Calculated properties

| compound | space group | system | method | remark | CBM depth below vacuum [eV] |
|---|---|---|---|---|---|
| Ba2Sn | Pnma | (100) surface, ending in Ba over Ba and 2 Sn, from the bulk band edges | HSE06 | - | 1.67 |
| AgSnO(AsO4) | C2/c | (100) surface, ending in O over O and AgSnOAs, from the bulk band edges | r2SCAN | - | 5.27 |
| Mg2MnCl6 | - | neutral Mg antisite on the Cl site (MgCl) (next to 2 Mg and 1 Mn) in a sheet, 27-atom cell | TASK | doubtful | 2.70 |
| Ag3InAl2Se6 | I-4 | (105) surface, ending in Ag over AgSe, from the bulk band edges | HSE06 | - | 4.39 |
| Li4SrBi2 | R-3m | (11-20) surface plane, 11.9 Å film | PBEsol | - | 3.31 |
| SbB2O4F | P32 | (11-20) surface, ending in F over half a plane of O, B, BO, Sb, OF, SbB (out of SbB2), O, O, O (out of OF) and 2 O, from the bulk band edges | r2SCAN | - | 2.76 |
| Zn3Se2Te | Cc | (010) surface plane, 6.1 Å film | r2SCAN | - | 3.50 |
| MgAu2F8 | P2_1/c | (010) surface plane, F-terminated, with AuF2 (out of AuF3), F (out of AuF3) and Mg beneath, from the bulk band edges | HSE06 | - | 5.73 |
| C13H14Cl2N2Pb | P2_1/m | (001) surface plane, terminated by 2 H, with 2 H and Cl beneath, from the bulk band edges | r2SCAN+rVV10 | - | 2.41 |
| MgSn2F6 | P2_1/c | (010) surface plane, F-terminated, with F and SnF beneath, from the bulk band edges | HSE06 | - | 2.30 |
| KAlAs2O7 | P-1 | (010) surface, ending in half a plane of K2O2 over AsO, from the bulk band edges | HSE06 | - | 2.16 |
| BiInO3 | Pnma | (010) surface plane, terminated by half a plane of BiO, with O beneath, from the bulk band edges | r2SCAN | - | 2.09 |